rhombohedral Nb2Ru3Ge2 [R3m, no. 160] by hybrid DFT (HSE06) -> theoretical minimum vertical gap between the valence and conduction bands 1.42 eV, theoretical Eg^SOC 0.68 eV
rhombohedral LaMg3Bi3 [R-3, no. 148] by r²SCAN+rVV10 -> average QTAIM atomic volume of La 25.0 Å³, average QTAIM atomic volume of Mg 8.4 Å³, average QTAIM atomic volume of Bi 58.2 Å³
4H-SiC [P63mc], vanadium (V, which isn't a vacancy) on Si's site next to interstitial H by hybrid DFT (HSE06) -> spin magnetic moment in the +2 charge state 0 μ_B, spin magnetic moment in the +1 charge state 1 μ_B, spin magnetic moment in the 0 charge state 2 μ_B, spin magnetic moment in the -1 charge state 1 μ_B, spin magnetic moment in the -2 charge state 2 μ_B
monoclinic In2GaAlTe4 [C2, no. 5], holes by r²SCAN + SOC (remark: The undoped crystal's own electrons and holes change the coefficient by 10 μV/K or more up to 10¹⁹ per cm³ at 600 K and up to 10²⁰ at 900 K, and the second set's often at heavier doping and lower temperature too. Those values, of which some even have their sign reversed, hang on the gap, and on giving electrons and holes the same relaxation time. r2SCAN usually makes a gap too narrow. HSE06 gives these bands a gap of 0.70 eV) -> maximum PF/τ at 300 K 12 ×10¹⁰ W/(m K² s), maximum PF/τ at 600 K 29 ×10¹⁰ W/(m K² s), maximum PF/τ at 900 K 52 ×10¹⁰ W/(m K² s)
rhombohedral BaCuGa2 [R-3m, no. 166] by DFT (r2SCAN) -> minimum Cu–Ga interatomic distance 2.53 Å, minimum Ba–Ga interatomic distance 3.45 Å
WNi2RhPt [P21/m] by DFT (r2SCAN) -> theoretical band gap 0.00 eV
tetragonal Ca2RhCuN [P4/mmm, no. 123] by DFT (r2SCAN) -> Ca 3d projected DOS at the Fermi level (states/eV per Ca atom) 0.32, Rh 4d projected DOS at the Fermi level (states/eV per Rh atom) 0.45, Cu 3d projected DOS at the Fermi level (states/eV per Cu atom) 0.039, N 2p projected DOS at the Fermi level (states/eV per N atom) 0.28
stannite Ag2CdSnSe4 by r²SCAN+rVV10 -> slope of Eg versus pressure 19.6 meV/GPa, theoretical derivative of the band gap with respect to ln V -1.05 eV, theoretical logarithmic volume derivative of the minimum direct bandgap -1.05 eV, K 53.5 GPa
BaNiPtIn2 [P4/nmm] by DFT (r2SCAN) -> formation energy -0.52 eV atom⁻¹
monoclinic manganese pyrovanadate [P2_1/c, no. 14] by r²SCAN+U -> slope of Eg versus pressure -32.9 meV/GPa, theoretical derivative of the band gap with respect to ln V 2.68 eV, theoretical logarithmic volume derivative of the minimum direct bandgap 2.77 eV, logarithmic volume derivative of the magnetic moment 0.06, K 81.5 GPa
orthorhombic NaLi2Se9 [Imm2, no. 44] by DFT (PBEsol) -> electronic density of states near the Fermi level (within about 0.4 eV) 0.263 states/eV per atom, Hill shear modulus 13.15 GPa, VRH-averaged elastic modulus E 34.14 GPa, Voigt-Reuss-Hill Poisson ratio ν_VRH 0.298, longitudinal acoustic velocity (polycrystalline average) 3.149 km/s, speed of sound (shear waves, polycrystal) 1.690 km/s
hexagonal TlZnBe3F9 [P-6c2, no. 188] by DFT (r2SCAN) -> principal EFG component Vzz at the Be site 0.21 ×10²¹ V/m², Be-site field-gradient asymmetry parameter 0.62, magnitude of the Be quadrupole coupling constant 0.267 MHz, max. NQR freq. (Be) 0.142 MHz